First-principles data

Formula & Space group & Case & Functional & Remark & Result & measured \\
\hline
monoclinic Zn$_{4}$HfN$_{4}$ & C2/m & - & DFT-r2SCAN & - & crystal density 7.81 g/cm^3; ΔE vs. competing phases 81 meV per atom; cohesive energy per atom 3.95 eV atom⁻¹ & - \\
orthorhombic CsUTaO$_{6}$ & Imma & - & DFT-HSE06 & - & theoretical direct band gap 3.60 eV; theoretical band gap with SOC 3.17 eV; theoretical smallest direct gap including spin–orbit coupling (SOC) 3.21 eV & - \\
CoO2 & R-3m & sheet, 2 layers & r2SCAN+D3(BJ) & - & ⟨d$_{NN}$⟩ 1.852 Å; z$_{max}$ − z$_{min}$ of the atomic positions 6.290 Å; average spacing between adjacent layers 4.426 Å & - \\
NdMnO3 & Pnma & - & r2SCAN+U & - & effective density of states in the valence band at 300 K 1.1e+20 cm^-3; ΔE to next VB (same spin) 0.59 eV; energy separation between the spin-up and spin-down valence-band maxima 1.80 eV & - \\
(100) orthorhombic HfZrAs$_{2}$S$_{2}$ surface & Imm2 & 7.1 Å slab & MACE-MPA-0 (machine-learned potential) & - & surface energy per unit area 1.11 J/m² & - \\
Ta$_{0.4}$Si$_{0.36}$Sc$_{0.24}$O$_{2.08}$ glass & - & - & DFT-r2SCAN & a learned potential made the glass & theoretical bandgap energy with band tails included 3.914 eV & - \\
tetragonal AgAu$_{5}$Ge & P4/mmm & - & DFT-r2SCAN & metallic, and in good metals electrons carry most of the heat & ratio of bulk to shear moduli (K/G) 6.53; longitudinal sound velocity v$_{L}$ 3.12 km/s; transverse elastic wave velocity v$_{t}$ 1.11 km/s; mean sound velocity v$_{m}$ 1.26 km/s; Debye temperature T$_{D}$ 143 K; amorphous limit of the lattice thermal conductivity 0.43 W/mK & - \\
tetragonal CaMgPtGe$_{2}$ & I-4m2 & - & DFT-r2SCAN & - & crystal density 6.971 g/cm^3; ⟨d$_{NN}$⟩ 2.655 Å; lattice constant a 4.163 Å; c 11.12 Å; mean distance d$_{avg}$ of the 16 nearest atoms from the Ca site 3.331 Å & - \\
triclinic C$_{16}$H$_{18}$ClNO & P-1 & - & r2SCAN+rVV10 & - & magnitude of C$_{Q}$(N) 3.41 MHz; highest NQR transition frequency for N 2.79 MHz; V$_{zz}$(Cl) 34.6 ×10²¹ V/m²; electric field gradient asymmetry η at the chlorine nucleus 0.17; magnitude of C$_{Q}$(Cl) 68.4 MHz; highest NQR transition frequency for Cl 34.4 MHz & - \\
hexagonal Ti$_{2}$WB$_{6}$ & P6/mmm & - & DFT-r2SCAN & - & V$_{zz}$(Ti) 1.24 ×10²¹ V/m²; electric field gradient asymmetry η at the titanium nucleus 0.00; magnitude of C$_{Q}$(Ti) 7.38 MHz; highest NQR transition frequency for Ti 1.58 MHz; V$_{zz}$(W) 14.6 ×10²¹ V/m²; electric field gradient asymmetry η at the tungsten nucleus 0.00 & - \\
CsCl-type cesium iodide & - & at the r2SCAN+rVV10 geometry & G0W0 from HSE06 & - & theoretical direct band gap 6.49 eV & band gap = 6.1 eV (CsCl type, mostly low-temperature values) \\
orthorhombic CuSbOTe & Pbcm & - & DFT-r2SCAN & - & O 2p orbital occupancy per atom 4.9; centroid of the occupied O 2p PDOS (E$_{F}$ = 0) -5.72 eV; Te 5s orbital occupancy per atom 1.8; centroid of the occupied Te 5s PDOS (E$_{F}$ = 0) -11.82 eV; Te 5p orbital occupancy per atom 4.6; centroid of the occupied Te 5p PDOS (E$_{F}$ = 0) -3.37 eV & - \\